According to r2SCAN meta-GGA, cubic CdAuSb [F-43m] has a formation energy relative to the convex hull of 8 meV per atom, a cohesive energy of the solid of 2.48 eV/atom, a density of states at the Fermi level of 0.24 per eV per atom, a γ<sub>band</sub> of 1.74 mJ/(mol K²), a D<sub>calc</sub> of 9.94 g/cm^3 and a ΔE<sub>f</sub> with SOC of -0.144 eV/atom.
At the r2SCAN meta-GGA level, orthorhombic AlScGe [Cmcm] shows a formation energy relative to the convex hull of 0.0 meV per atom, a cohesive energy of the solid of 4.47 eV/atom, a density of states at the Fermi level of 0.31 per eV per atom, a γ<sub>band</sub> of 2.19 mJ/(mol K²) and a D<sub>calc</sub> of 4.48 g/cm^3.
At the r2SCAN meta-GGA level, rhombohedral Sc<sub>3</sub>MnLi<sub>4</sub>S<sub>8</sub> [R-3m] shows a formation energy relative to the convex hull of 20 meV per atom, a cohesive energy of the solid of 4.62 eV/atom, a density of states at the Fermi level of 0.13 per eV per atom, a γ<sub>band</sub> of 4.8 mJ/(mol K²) and a D<sub>calc</sub> of 2.81 g/cm^3.
According to r2SCAN meta-GGA, orthorhombic Au<sub>3</sub>AgLa<sub>2</sub> [Fmmm] has a formation energy relative to the convex hull of 8 meV per atom, a cohesive energy of the solid of 4.25 eV/atom, a density of states at the Fermi level of 0.74 per eV per atom, a γ<sub>band</sub> of 10.44 mJ/(mol K²), a D<sub>calc</sub> of 11.1 g/cm^3 and a ΔE<sub>f</sub> with SOC of -0.768 eV/atom.
According to r2SCAN meta-GGA, tetragonal InHf<sub>2</sub> [I4/mmm] has a formation energy relative to the convex hull of 0.0 meV per atom, a cohesive energy of the solid of 5.26 eV/atom, a density of states at the Fermi level of 0.90 per eV per atom, a γ<sub>band</sub> of 6.39 mJ/(mol K²), a D<sub>calc</sub> of 11.89 g/cm^3 and a ΔE<sub>f</sub> with SOC of -0.222 eV/atom.
According to r2SCAN meta-GGA, CrAl3 [I4/mmm] has a formation energy relative to the convex hull of 20 meV per atom, a cohesive energy of the solid of 3.75 eV/atom, a density of states at the Fermi level of 0.23 per eV per atom, a γ<sub>band</sub> of 2.16 mJ/(mol K²) and a D<sub>calc</sub> of 3.74 g/cm^3.
At the r2SCAN meta-GGA level, orthorhombic Cm<sub>4</sub>NiRh<sub>3</sub> [Pmm2] shows a formation energy relative to the convex hull of 8 meV per atom, a cohesive energy of the solid of 5.17 eV/atom, a density of states at the Fermi level of 0.43 per eV per atom, a γ<sub>band</sub> of 1.21 ×10⁻⁴ k_B/K per atom, a D<sub>calc</sub> of 13.19 g/cm^3 and a net magnetic moment of 0.00 μB per formula unit.
At the r2SCAN meta-GGA level, monoclinic Rh<sub>6</sub>Zr<sub>5</sub>Hf [C2/m] shows a formation energy relative to the convex hull of 0.0 meV per atom, a cohesive energy of the solid of 6.52 eV/atom, a density of states at the Fermi level of 0.42 per eV per atom, a γ<sub>band</sub> of 12.0 mJ/(mol K²), a D<sub>calc</sub> of 9.65 g/cm^3 and a ΔE<sub>f</sub> with SOC of -0.898 eV/atom.
At the r2SCAN meta-GGA level, tetragonal CrFeGeSe<sub>4</sub> [P4<sub>1</sub>22] shows a formation energy relative to the convex hull of 78 meV per atom, a cohesive energy of the solid of 3.62 eV/atom, a density of states at the Fermi level of 0.17 per eV per atom, a γ<sub>band</sub> of 2.87 mJ/(mol K²) and a D<sub>calc</sub> of 5.45 g/cm^3.
At the r²SCAN+rVV10 level, tetragonal Ag<sub>3</sub>CaBa<sub>2</sub>Sb<sub>4</sub> [P-4m2] shows a formation energy relative to the convex hull of 47 meV per atom, a cohesive energy of the solid of 3.49 eV/atom, a density of states at the Fermi level of 0.12 per eV per atom, a γ<sub>band</sub> of 2.8 mJ/(mol K²), a D<sub>calc</sub> of 6.51 g/cm^3 and a ΔE<sub>f</sub> with SOC of -0.755 eV/atom.
According to r²SCAN+rVV10, NiRh3Se8 [C2/m] has a formation energy relative to the convex hull of 51 meV per atom, a cohesive energy of the solid of 4.10 eV/atom, a density of states at the Fermi level of 0.47 per eV per atom, a γ<sub>band</sub> of 13.2 mJ/(mol K²) and a D<sub>calc</sub> of 7.25 g/cm^3.
According to r2SCAN meta-GGA, tetragonal Ni<sub>4</sub>Hf [P4/mmm] has a formation energy relative to the convex hull of 45 meV per atom, a cohesive energy of the solid of 5.35 eV/atom, a density of states at the Fermi level of 0.46 per eV per atom, a γ<sub>band</sub> of 5.35 mJ/(mol K²), a D<sub>calc</sub> of 11.25 g/cm^3 and a ΔE<sub>f</sub> with SOC of -0.362 eV/atom.
At the r2SCAN meta-GGA level, orthorhombic Al<sub>3</sub>La<sub>2</sub> [Fdd2] shows a formation energy relative to the convex hull of 72 meV per atom, a cohesive energy of the solid of 4.17 eV/atom, a density of states at the Fermi level of 0.88 per eV per atom, a γ<sub>band</sub> of 10.35 mJ/(mol K²) and a D<sub>calc</sub> of 4.60 g/cm^3.
At the r²SCAN+U level, rhombohedral V<sub>3</sub>ScCs<sub>2</sub>F<sub>12</sub> [R-3m] shows a formation energy relative to the convex hull of 0.0 meV per atom, a density of states at the Fermi level of 0.11 per eV per atom, a γ<sub>band</sub> of 4.5 mJ/(mol K²) and a D<sub>calc</sub> of 3.84 g/cm^3.
At the r2SCAN meta-GGA level, Zr2IrPtCu2Al2 [P-4m2] shows a formation energy relative to the convex hull of 67 meV per atom, a cohesive energy of the solid of 5.65 eV/atom, a density of states at the Fermi level of 0.54 per eV per atom, a γ<sub>band</sub> of 10.16 mJ/(mol K²), a D<sub>calc</sub> of 9.91 g/cm^3 and a ΔE<sub>f</sub> with SOC of -0.745 eV/atom.
At the r²SCAN+rVV10 level, monoclinic PdNiSe<sub>4</sub> [P2/m] shows a formation energy relative to the convex hull of 12 meV per atom, a cohesive energy of the solid of 3.68 eV/atom, a density of states at the Fermi level of 0.43 per eV per atom, a γ<sub>band</sub> of 6.06 mJ/(mol K²) and a D<sub>calc</sub> of 7.02 g/cm^3.
At the r2SCAN meta-GGA level, tetragonal Ni<sub>4</sub>SrP<sub>3</sub> [P4/mmm] shows a formation energy relative to the convex hull of 38 meV per atom, a cohesive energy of the solid of 4.55 eV/atom, a density of states at the Fermi level of 0.60 per eV per atom, a γ<sub>band</sub> of 11.28 mJ/(mol K²) and a D<sub>calc</sub> of 5.76 g/cm^3.
At the r2SCAN meta-GGA level, tetragonal PtPd<sub>3</sub>La<sub>2</sub>As<sub>4</sub> [P-4m2] shows a formation energy relative to the convex hull of 51 meV per atom, a cohesive energy of the solid of 4.74 eV/atom, a density of states at the Fermi level of 0.32 per eV per atom, a γ<sub>band</sub> of 7.6 mJ/(mol K²), a D<sub>calc</sub> of 9.19 g/cm^3 and a ΔE<sub>f</sub> with SOC of -0.996 eV/atom.
At the r2SCAN meta-GGA level, orthorhombic Au<sub>8</sub>NiMg<sub>2</sub> [Immm] shows a formation energy relative to the convex hull of 78 meV per atom, a cohesive energy of the solid of 3.45 eV/atom, a density of states at the Fermi level of 0.36 per eV per atom, a γ<sub>band</sub> of 9.3 mJ/(mol K²), a D<sub>calc</sub> of 14.72 g/cm^3 and a ΔE<sub>f</sub> with SOC of -0.230 eV/atom.
According to r²SCAN+rVV10, monoclinic PtAsTe<sub>4</sub> [C2/m] has a formation energy relative to the convex hull of 85 meV per atom, a cohesive energy of the solid of 3.37 eV/atom, a density of states at the Fermi level of 0.40 per eV per atom, a γ<sub>band</sub> of 5.70 mJ/(mol K²), a D<sub>calc</sub> of 8.25 g/cm^3 and a ΔE<sub>f</sub> with SOC of -0.158 eV/atom.
According to r2SCAN meta-GGA, monoclinic Pt<sub>8</sub>Ni<sub>2</sub>Ge [C2/m] has a formation energy relative to the convex hull of 83 meV per atom, a cohesive energy of the solid of 5.44 eV/atom, a density of states at the Fermi level of 0.74 per eV per atom, a γ<sub>band</sub> of 19.1 mJ/(mol K²), a D<sub>calc</sub> of 18.07 g/cm^3 and a ΔE<sub>f</sub> with SOC of -0.090 eV/atom.
According to r2SCAN meta-GGA, Eu2AlTiO6 [P21/c] has a formation energy relative to the convex hull of 0.0 meV per atom, a cohesive energy of the solid of 6.40 eV/atom, a density of states at the Fermi level of 1.00 per eV per atom, a γ<sub>band</sub> of 23.6 mJ/(mol K²) and a D<sub>calc</sub> of 7.10 g/cm^3.
According to r²SCAN+rVV10, tetragonal SnY<sub>5</sub>Te<sub>4</sub> [I4/m] has a formation energy relative to the convex hull of 4 meV per atom, a cohesive energy of the solid of 5.00 eV/atom, a density of states at the Fermi level of 0.44 per eV per atom, a γ<sub>band</sub> of 10.4 mJ/(mol K²), a D<sub>calc</sub> of 6.10 g/cm^3 and a ΔE<sub>f</sub> with SOC of -1.477 eV/atom.
According to r²SCAN+U, cubic Ti<sub>4</sub>Cu<sub>3</sub>YO<sub>12</sub> [Im-3] has a formation energy relative to the convex hull of 35 meV per atom, a density of states at the Fermi level of 0.29 per eV per atom, a γ<sub>band</sub> of 13.4 mJ/(mol K²) and a D<sub>calc</sub> of 5.39 g/cm^3.
At the r2SCAN meta-GGA level, AuZn2 [Pnma] shows a formation energy relative to the convex hull of 0.0 meV per atom, a cohesive energy of the solid of 2.32 eV/atom, a density of states at the Fermi level of 0.25 per eV per atom, a γ<sub>band</sub> of 1.77 mJ/(mol K²), a D<sub>calc</sub> of 11.72 g/cm^3 and a ΔE<sub>f</sub> with SOC of -0.213 eV/atom.
According to r2SCAN meta-GGA, hexagonal tantalum mononitride (TaN) [P-62m] has a formation energy relative to the convex hull of 0.0 meV per atom, a cohesive energy of the solid of 7.73 eV/atom, a density of states at the Fermi level of 0.08 per eV per atom, a γ<sub>band</sub> of 0.38 mJ/(mol K²), a D<sub>calc</sub> of 14.25 g/cm^3 and a ΔE<sub>f</sub> with SOC of -1.350 eV/atom. In experiments on it, the cohesive energy is 7.8 eV per atom (hexagonal, atomization enthalpy at 298 K, thermochemical cycle) and the density is 14.36 g/cm³ (hexagonal, theoretical (X-ray) density). In experiments on TaN (hexagonal), the formation enthalpy is -252.5 kJ/mol.
According to r2SCAN meta-GGA, orthorhombic ZnCa [Pnma] has a formation energy relative to the convex hull of 0.0 meV per atom, a cohesive energy of the solid of 2.03 eV/atom, a density of states at the Fermi level of 0.67 per eV per atom, a γ<sub>band</sub> of 3.16 mJ/(mol K²) and a D<sub>calc</sub> of 3.33 g/cm^3. Measurements on ZnCa (CrB type, Cmcm) find a density of 3.23 g/cm³ (X-ray density, X-ray diffraction).
According to r2SCAN meta-GGA, orthorhombic Co<sub>6</sub>Mn<sub>5</sub>As [Immm] has a formation energy relative to the convex hull of 41 meV per atom, a cohesive energy of the solid of 4.12 eV/atom, a density of states at the Fermi level of 0.57 per eV per atom, a γ<sub>band</sub> of 16.2 mJ/(mol K²) and a D<sub>calc</sub> of 8.41 g/cm^3.
According to r2SCAN meta-GGA, rhombohedral AlCuNiLa [R3m] has a formation energy relative to the convex hull of 23 meV per atom, a cohesive energy of the solid of 4.44 eV/atom, a density of states at the Fermi level of 0.65 per eV per atom, a γ<sub>band</sub> of 6.16 mJ/(mol K²) and a D<sub>calc</sub> of 6.23 g/cm^3.
According to r2SCAN meta-GGA, tetragonal Sn<sub>2</sub>InSc [P4/mmm] has a formation energy relative to the convex hull of 83 meV per atom, a cohesive energy of the solid of 3.52 eV/atom, a density of states at the Fermi level of 0.44 per eV per atom, a γ<sub>band</sub> of 4.12 mJ/(mol K²), a D<sub>calc</sub> of 6.93 g/cm^3 and a ΔE<sub>f</sub> with SOC of -0.285 eV/atom.
At the r2SCAN meta-GGA level, Zr6Ru5Zn [Immm] shows a formation energy relative to the convex hull of 36 meV per atom, a cohesive energy of the solid of 6.21 eV/atom, a density of states at the Fermi level of 0.34 per eV per atom, a γ<sub>band</sub> of 9.7 mJ/(mol K²) and a D<sub>calc</sub> of 8.83 g/cm^3.
According to r2SCAN meta-GGA, tetragonal Sn<sub>4</sub>Ag<sub>3</sub>CuSr<sub>2</sub> [P-4m2] has a formation energy relative to the convex hull of 39 meV per atom, a cohesive energy of the solid of 3.25 eV/atom, a density of states at the Fermi level of 0.39 per eV per atom, a γ<sub>band</sub> of 9.2 mJ/(mol K²), a D<sub>calc</sub> of 6.95 g/cm^3 and a ΔE<sub>f</sub> with SOC of -0.341 eV/atom.